crystal  space group  method  remark  result
Cs2RbCrF6  Fm-3m  MS-B86bl  -  net moment 3.0 μB per formula unit
α-Sn2Pd  -  DFT-r2SCAN  -  magnetic moment 0.00 μB/formula unit
NiMg16Sr7P16  Cm  DFT-PBEsol  -  total magnetic moment 0.00 μB per formula unit
LiCoPO5H  P-1  r2SCAN+U  -  total spin moment per formula unit 0.00 μB
Mn6NdSi6  P6/mmm  DFT-PBE  doubtful; another spin order may be lower  magnetic moment 6.77 μB/formula unit
VSi4C4Sn  Cm  DFT-PBEsol  another spin order may be lower  total magnetic moment 0.99 μB/formula unit
ThAlGa3BaN6  P1  DFT-PBEsol  -  total spin moment 0.00 μB/formula unit
AgTlS  Cmcm  DFT-r2SCAN  -  magnetic moment per formula unit 0.00 μB
Cu3SiTe  R-3m  r2SCAN+rVV10  -  total spin moment 0.00 μB per formula unit
SrV2O4Se2  P21  DFT-r2SCAN  the magnetic order is undecided  total magnetic moment per formula unit 2.00 μB
MnFe7N2  I4/mmm  DFT-PBEsol  not the ground state  net magnetic moment 15.56 μB/formula unit
Cs2AuSn2  I-4  DFT-PBE  -  net moment per formula unit 0.00 μB